Calculated properties

At the r2SCAN+rVV10 level, Co(NH3)6(SeCN)Cl2 in C2/m shows an energy above hull of 3 meV/atom, a cohesive energy of 3.59 eV/atom and a density of 1.98 g/cm³. At the r2SCAN+U level, CrTiSbO6 in P42nm shows an energy above hull of 2 meV/atom, a density of 5.47 g/cm³ and a formation energy with spin-orbit coupling of -2.425 eV/atom. According to r2SCAN+SOC, Tl4Sb2S5 in Cm has a r2SCAN gap with the coupling of 0.98 eV. At the MACE-MPA-0 (machine-learned potential) level, InScTe2 in P63/mmc shows a lowest optical phonon at the zone centre (negative if imaginary) of 31.62 cm⁻¹. According to GGA-PBEsol, AgI4Li2Na in Ama2 has a theoretical band gap of 2.7 eV. According to GGA-PBEsol, CaCd2Te4Zn in I-4 has a formation energy of -0.6 eV/atom. According to r²SCAN, Ga5Sn4 in I4/mmm has a colour CIELAB (L*) of 95, a colour CIELAB (a*) of 0.00, a colour CIELAB (b*) of -1 and a colour CIELAB (C*) of 1. At the r2SCAN+rVV10 level, BiCl3 in Pnma (no spin) shows a formation energy of -1.2 eV/atom. In experiments on BiCl3 (phase not stated), the formation enthalpy is -379.1 kJ/mol (298 K). According to r²SCAN, Sc3MnAl3Sn2 in P-62m has a quadrupole coupling size (Mn) of 3.87 MHz, a highest NQR line (Mn) of 1.16 MHz, a field gradient Vzz (Al) of -2.01 ×10²¹ V/m², a field gradient's asymmetry (Al) of 0.19, a quadrupole coupling size (Al) of 7.12 MHz and a highest NQR line (Al) of 2.12 MHz. According to r²SCAN, ScCo3 in P63/mmc has an energy above hull of 15 meV/atom, a cohesive energy of 4.74 eV/atom and a density of 6.93 g/cm³. At the r²SCAN level, Bi5MoZr10 in I422 shows a density of 9.23 g/cm³, an energy above competing phases of 18 meV/atom, a cohesive energy of 5.00 eV/atom and a states at Fermi level of 0.81 per eV per atom. According to r2SCAN+U, Ag3MnO8P2 in P-1 has a bulk modulus of 94 GPa. According to HSE, Sn2O3 in R-3 (remark: doubtful) has a mean electron effective mass of 0.93 m_e. At the GGA-PBEsol level, CoPt2Sn in P4/mmm (remark: not the ground state) shows a net magnetic moment of 0.3 μB/atom. According to r²SCAN, CuMg3Pt2Y3 in P-62m (remark: metallic, and in good metals electrons carry most of the heat) has an electronic thermal conductivity by Wiedemann Franz at 300 K of 20 W/(m K), a bulk over shear modulus of 3.06, a longitudinal sound speed of 4.11 km/s, a transverse sound speed of 1.96 km/s, a mean sound speed of 2.21 km/s, a Debye temperature of 238 K and a minimum lattice thermal conductivity of 0.58 W/(m K). According to r2SCAN+SOC, InP3Si in Pnma (remark: The undoped crystal's own electrons and holes change the coefficient by 10 μV/K or more up to 10¹⁸ per cm³ at 300 K, up to 10¹⁹ at 600 K and up to 10²⁰ at 900 K, and the second set's often at heavier doping and lower temperature too. Those values, of which some even have their sign reversed, hang on the gap, and on giving electrons and holes the same relaxation time. r2SCAN usually makes a gap too narrow. HSE06 gives these bands a gap of 0.50 eV) has a undoped conductivity over relaxation time (c, 300 K) of 0.075 ×10¹⁸ per Ω m s, a undoped conductivity over relaxation time (c, 600 K) of 1.1 ×10¹⁸ per Ω m s and a undoped conductivity over relaxation time (c, 900 K) of 3.5 ×10¹⁸ per Ω m s.